Simulation summary

tetragonal intermetallic HfTiRh2 (space group I4/mmm)
functional: r2SCAN
unit cell volume: 127.9 Å³
number of atoms in the cell: 8

tetragonal intermetallic Fe6Co2PdNi (space group P4mm)
functional: HSE06
volume of the conventional unit cell (Z = 1): 124.4 Å³

hexagonal titanium mononitride (space group P-6m2)
functional: PBEsol
conventional cell volume (2 atoms): 19.11 Å³

LaCuSnSe3 (space group P21/m)
functional: r²SCAN+rVV10
unit-cell volume (Z = 2): 311.2 Å³

tetragonal intermetallic Ni3Co4 (space group I4/mmm)
functional: MACE-MPA-0 (machine-learned potential)
volume of the unit cell (Z = 2): 155.8 Å³
volume per atom: 11.13 Å³

cubic strontium (space group Fm-3m)
functional: r2SCAN
unit cell volume (4 atoms): 228.8 Å³

cubic intermetallic Mg3CdPt4In4 (space group P-43m)
functional: r²SCAN+rVV10+SOC
volume of the unit cell: 250.7 Å³
number of formula units Z: 1

rhombohedral Pb2CGe (space group R3m)
functional: r2SCAN
cell volume (hexagonal axes, Z = 6): 602.0 Å³

monoclinic Al2Ti2O7 (aluminum titanium oxide) (space group C2/c)
functional: SevenNet-l3i5 (machine-learned potential)
remark: doubtful: it relaxed to a cell whose proportions differ from the given one's by over 8%
unit cell volume (Z = 4): 558.5 Å³

Na2LiInBrCl5 (space group P1)
functional: PBEsol
cell volume V (Z = 1): 257.8 Å³

YScAl2N4 (space group P2/m)
functional: PBEsol
volume of the conventional unit cell (8 atoms): 84.32 Å³

KVF2Cl2 (space group P4/mmm)
functional: PET-OMat-S (machine-learned potential)
cell volume (Z = 1): 129.6 Å³

hexagonal Ti4CuGaN2 (titanium copper gallium nitride) (space group P-6m2)
functional: r2SCAN
conventional cell volume: 101.1 Å³
number of atoms in the cell: 8

tetragonal Cs3MgH5 (cesium magnesium hydride) (space group I4/mcm)
functional: r2SCAN
unit-cell volume (Z = 4): 884.5 Å³

tetragonal intermetallic Ti8CuNi2Pt (space group I4/mmm)
functional: r2SCAN
unit cell volume: 360.4 Å³
number of atoms in the cell: 24

monoclinic Mn2Fe2GaN5 (manganese iron gallium nitride) (space group C2)
functional: r2SCAN
cell volume (20 atoms): 220.4 Å³